First-principles data

formula, space group, case, theory, remark, result, experiment
Li2Cu3, P-1, -, r²SCAN, -, magnetic moment 0.0 μB per atom, -
Ba2Ir3CuSb4, P-4m2, -, r²SCAN, -, calculated band gap with spin-orbit coupling 0.00 eV, -
C6Te2F12, P21/c, -, HSE, -, calculated band gap 3.0 eV, -
CsRbH2Br4, I422, -, r2SCAN50, -, calculated band gap 8.2 eV, -
TaAl3/diamond (110) metal-semiconductor junction, -, -, r2SCAN with HSE06 band edges, this method failed its lab check, electron barrier 4.41 eV; hole barrier 0.89 eV, -
PrBr3, P63/m, -, r2SCAN+rVV10, 4f levels left out, energy above hull 0.0 meV/atom; density 5.22 g/cm³, "density 5.28 g/cm³ (hexagonal, 298 K)"
GeSb4S7, P21/m, "Ho(Sb), Wyckoff position 2e (0.85, 0.25, 0.45), at the chemical potential limit most favorable to the defect", r2SCAN+rVV10 with HSE06 band edges, further charges may be stable, formation energy with Fermi level at valence band top (charge +2) 0.27 eV; formation energy with Fermi level at valence band top (charge 0) 0.40 eV; formation energy with Fermi level at valence band top (charge -1) 2.15 eV; formation energy with Fermi level at valence band top (charge -2) 3.35 eV, -
Li3Hg, Fm-3m, -, PBEsol + spin-orbit coupling, -, phonon-limited resistivity at 300 K 22 μΩ cm, -
Mn2CoSi, Pmmm, -, r²SCAN, -, elastic constant (C44) 105 GPa; elastic constant (C55) 114 GPa; elastic constant (C66) 150 GPa, -
Y2PtZn, P21/m, -, r²SCAN, -, bulk modulus 82 GPa, -
TiV2W2, P21/m, -, r²SCAN, -, bulk modulus 191 GPa, -
LiBa2AgSb2, P-6m2, -, PBE0-1/3, -, volume 32 Å³ per atom, -